compound & symmetry & functional & remark & result \\
\hline
TiGaCuSe3 & Cmcm & DFT (r2SCAN) & has imaginary modes & most imaginary phonon frequency -105 cm-1 \\
CuBa2Si2O7 & C2/c & DFT (r2SCAN) & has imaginary modes & most imaginary phonon frequency -40 cm-1; highest phonon frequency 1042 cm-1; highest longitudinal phonon frequency at gamma 1042 cm-1 \\
HfSrBaS4 & I4mm & r²SCAN+rVV10 & has imaginary modes & most imaginary phonon frequency -72 cm-1; highest phonon frequency 486 cm-1; highest longitudinal phonon frequency at gamma 443 cm-1 \\
RuBa3O6 & C2/m & DFT (r2SCAN) & has imaginary modes & most imaginary phonon frequency -33 cm-1 \\
Sr3Hf2O7 & Ccce & DFT (r2SCAN) & has imaginary modes & most imaginary phonon frequency -77 cm-1; highest phonon frequency 822 cm-1 \\
Fe2YBaO5 & P4/mmm & r²SCAN+U & has imaginary modes & most imaginary phonon frequency -426 cm-1; highest phonon frequency 697 cm-1; highest longitudinal phonon frequency at gamma 647 cm-1 \\
Rb2Co2O3 & Pnma & r²SCAN+U & has imaginary modes & most imaginary phonon frequency -151 cm-1; highest phonon frequency 763 cm-1; highest longitudinal phonon frequency at gamma 763 cm-1 \\
ScSrAsO & Pmc2_1 & DFT (r2SCAN) & has imaginary modes & most imaginary phonon frequency -16 cm-1; highest phonon frequency 611 cm-1; highest longitudinal phonon frequency at gamma 610 cm-1 \\
VSbO4 & Pnna & DFT (r2SCAN) & has imaginary modes & most imaginary phonon frequency -15 cm-1; highest phonon frequency 951 cm-1 \\
MgAgF3 & R-3c & DFT (r2SCAN) & has imaginary modes & most imaginary phonon frequency -28 cm-1; highest phonon frequency 567 cm-1; highest longitudinal phonon frequency at gamma 567 cm-1 \\
LuK3Si2O7 & P6_3/mmc & DFT (r2SCAN) & has imaginary modes & most imaginary phonon frequency -34 cm-1; highest phonon frequency 1103 cm-1; highest longitudinal phonon frequency at gamma 1103 cm-1 \\
RhAg2F6 & P4_2/mnm & DFT (r2SCAN) & has imaginary modes & most imaginary phonon frequency -45 cm-1 \\
In2GaF8 & C2/m & DFT (r2SCAN) & has imaginary modes & most imaginary phonon frequency -162 cm-1 \\
Li6NaRbSi2O8 & C2/m & DFT (r2SCAN) & has imaginary modes & most imaginary phonon frequency -32 cm-1; highest phonon frequency 1005 cm-1; highest longitudinal phonon frequency at gamma 1005 cm-1 \\
V2Sr4O9 & P-3c1 & DFT (r2SCAN) & has imaginary modes & most imaginary phonon frequency -86 cm-1; highest phonon frequency 744 cm-1 \\
MoZrO5 & C2/c & DFT (r2SCAN) & has imaginary modes & most imaginary phonon frequency -17 cm-1; highest phonon frequency 980 cm-1; highest longitudinal phonon frequency at gamma 974 cm-1 \\
PbTe2 & Pnnm & r²SCAN+rVV10 & has imaginary modes & most imaginary phonon frequency -23 cm-1; highest phonon frequency 184 cm-1 \\
RuCrLaO6 & P-1 & r²SCAN+U & has imaginary modes & most imaginary phonon frequency -14 cm-1; highest phonon frequency 711 cm-1 \\
Sb2S3 & R-3m & r²SCAN+rVV10 & has imaginary modes & most imaginary phonon frequency -56 cm-1; highest phonon frequency 291 cm-1 \\
NiZn2TeO6 & C2/c & r²SCAN+U & has imaginary modes & most imaginary phonon frequency -27 cm-1; highest phonon frequency 752 cm-1; highest longitudinal phonon frequency at gamma 751 cm-1 \\
RhAgF5 & C2/c & DFT (r2SCAN) & has imaginary modes & most imaginary phonon frequency -18 cm-1 \\
Au2Ba4O & P2_1/m & DFT (r2SCAN) & has imaginary modes & most imaginary phonon frequency -20 cm-1; highest phonon frequency 295 cm-1 \\
V2SrO6 & C2/m & DFT (r2SCAN) & has imaginary modes & most imaginary phonon frequency -17 cm-1; highest phonon frequency 1047 cm-1; highest longitudinal phonon frequency at gamma 1047 cm-1 \\
Sr2SiF8 & C2/m & DFT (r2SCAN) & has imaginary modes & most imaginary phonon frequency -16 cm-1; highest phonon frequency 880 cm-1; highest longitudinal phonon frequency at gamma 880 cm-1 \\
TiGe2F8 & C2/m & r²SCAN+U+rVV10 & has imaginary modes & most imaginary phonon frequency -104 cm-1; highest phonon frequency 669 cm-1; highest longitudinal phonon frequency at gamma 669 cm-1 \\
VAuAg2S4 & I-42m & DFT (r2SCAN) & has imaginary modes & most imaginary phonon frequency -16 cm-1 \\
Na2S & P6_3/mmc & DFT (r2SCAN) & has imaginary modes & most imaginary phonon frequency -90 cm-1; highest phonon frequency 334 cm-1; highest longitudinal phonon frequency at gamma 334 cm-1 \\